| crystal | symmetry | functional | formation energy [eV/atom] | experimental value |
|---|---|---|---|---|
| orthorhombic FeSnF7 | Cmc2_1, orthorhombic | PBE | -2.25 | - |
| tetragonal BaBi2Nb2O9 | I4/mmm, tetragonal | r²SCAN | -2.45 | - |
| FeV2Se4 | I-4m2 | r2SCAN+rVV10 | -0.77 | - |
| rhombohedral WVC2 | R3m, rhombohedral | r²SCAN | 0.17 | - |
| tetragonal Mg2PdH | I4/mcm, tetragonal | PBE | -0.37 | - |
| GdHTe | P63/mmc | r²SCAN | -1.30 | - |
| rhombohedral WPo3O9 | R-3, rhombohedral | r2SCAN+rVV10 | -1.48 | - |
| Ra3BaAs2 | P-3m1 | r²SCAN | -0.99 | - |
| Rb2NiF4 | I4/mmm | r2SCAN+rVV10 | -2.76 | - |
| Rb2AgGaF6 | Fm-3m | r²SCAN | -2.69 | - |
| rhombohedral MgPbSe2 | R-3m, rhombohedral | PBEsol | -0.86 | - |
| monoclinic KNa2B3O6 | P2_1/c, monoclinic | r²SCAN | -2.43 | - |
| Na4GeO4 | P-1 | r²SCAN | -1.87 | - |
| orthorhombic Rb2AuP | Cmcm, orthorhombic | r2SCAN+rVV10 | -0.56 | - |
| rock-salt RbI | Fm-3m | r2SCAN+rVV10 | -1.71 | formation enthalpy = -333.9 kJ/mol (B1, 298.15 K) |
| K3Ca2H7 | I4/mmm | r²SCAN | -0.45 | - |
| Te5O12F6 | P-3 | HSE06+D3 | -1.23 | - |
| cubic Yb3BiN | Pm-3m, cubic | PBE | -0.98 | - |
| monoclinic Cs2Ti2O5 | C2/m, monoclinic | HSEsol | -2.83 | - |
| K2Li2Mg3H10 | I4/mmm | r²SCAN | -0.36 | - |
| orthorhombic IrZn6 | Cmmm, orthorhombic | r²SCAN | -0.19 | - |
| rhombohedral Ti7NbC4 | R3m, rhombohedral | PBE | -0.68 | - |
| tetragonal NaLu2HF6 | I-4, tetragonal | HSE06 | -3.42 | - |
| tetragonal KNaCaSn | P4/nmm, tetragonal | r2SCANh | -0.41 | - |